Computed values

Within HISS, the (010) surface of Ba2Se3 (P-1) (14.7 Å film) is found to have a CBM depth below vacuum of 1.53 eV.

Ca4RuN4 (No. 2) was studied in TASK, where its theoretical minimum vertical band gap equals 0.457 eV.

LaNiSb2 (No. 129) was studied in PBEsol+DMFT, where its largest lasting magnetic moment of any d shell in the paramagnetic regime equals 0.078 Bohr magnetons, its maximum instantaneous local moment of a d shell equals 0.957 Bohr magnetons and its quasiparticle mass renormalisation equals 1.200.

Within DFT (r2SCAN), Sc3InB4 (No. 47) is found to have a bulk resistivity at room temperature of 19.7 μΩ·cm.

Within r2SCAN+rVV10+SOC, a neutral Ge-on-Rh antisite in Y3RhGe3 (P-1) (28-atom cell) is found to have a D(E) averaged from about 0.4 eV below to about 0.4 eV above E_F of 0.500 states/eV per atom.

C20H16Br2CuN8S2 (P-1) was studied in hybrid DFT (HSE06), where its max abs(m) in Cu atomic spheres equals 0.63 Bohr magnetons.

VCo3S4 (No. 215) was studied in DFT (LDA) (remark: doubtful: it includes the strain energy of another functional's geometry), where its formation energy per atom equals -0.70 eV/atom.

Within DFT (r2SCAN), Cu7Ag (No. 225) is found to have a reflectance at a wavelength of 450 nm of 58 %, a reflectance at a wavelength of 550 nm of 67 %, a reflectance at a wavelength of 633 nm of 72 % and a reflectance at a wavelength of 650 nm of 75 %.

The 119Sn Mössbauer parameters of Ac2SnS5 (No. 55) was studied in DFT (r2SCAN), where its Sn Mössbauer isomer shift with respect to CaSnO3 or SnO2 equals 1.32 mm/s, its Sn quadrupole splitting equals -0.45 mm/s, its principal EFG component V_zz at the Sn site equals 4.99 ×10²¹ V/m² and its EFG asymmetry parameter η at the Sn site equals 0.80.

Within Boltzmann equation in r2SCAN, Sc3CrO6 (R-3) (remark: without scattering by spins) is found to have a κ_L,max/κ_L,min (r2SCAN, 300 K) of 1.13, a lattice thermal conductivity along the least conductive direction at 300 K (r2SCAN) of 17.35 W/(m K) and an average lattice thermal conductivity at 300 K from the Boltzmann transport equation with r2SCAN of 18.80 W/(m K).

Within DFT (LDA), CaZn2As2 (No. 164) is found to have a theoretical minimum vertical band gap of 0.452 eV.

Within DFT (r2SCAN), matlockite-type SrBrF (No. 129) is found to have a m_e* (∥ ab) of 0.43 m_0 and a m_e* along c of 0.94 m_0.

Sr2CaPd4Sb3 (P-4m2) was studied in DFT (r2SCAN), where its G-modulus equals 19.6 GPa, its modulus of elasticity equals 53.9 GPa, its Poisson's ratio equals 0.38, its calculated density equals 6.98 g/cc, its K equals 72.0 GPa and its universal anisotropy factor A_U equals 0.92.

Within DFT (r2SCAN), Zn2GaAl9 (No. 123) is found to have a compression modulus of 88 GPa.

CB electrons in BaCu2O2 (No. 141) was studied in r2SCAN with spin–orbit coupling, where its Seebeck coefficient α for a doping density of 1e+18/cm³ at 600 K equals -469 μV K⁻¹, its Seebeck coefficient α for a doping density of 1e+19/cm³ at 600 K equals -275 μV K⁻¹ and its Seebeck coefficient α for a doping density of 1e+20/cm³ at 600 K equals -108 μV K⁻¹.

CuAuSeS3 (No. 11) was studied in DFT (r2SCAN), where its effective electron mass along c* equals 0.29 m_0, its conduction-band effective mass along a equals 0.82 m_0 and its conduction-band effective mass along b equals 2.7 m_0.